compound & space group & theory & remark & min. phonon freq. (imag. as negative) [cm^-1] \\
\hline
hexagonal ZrBr$_{3}$ & P6$_{3}$/mcm & r2SCAN+rVV10 & has imaginary modes & -130 \\